DFT results

MACE-MPA-0 (machine-learned potential) predicts that AgVO3 (space group R-3) has a highest Γ-point phonon frequency of the simulation cell of 753.1 cm⁻¹.
PET-OMAD-S+D3(BJ) (machine-learned potential) gives K2NaLiAg4I8 (space group P222) a highest Γ-point phonon frequency of the simulation cell of 285.4 cm⁻¹.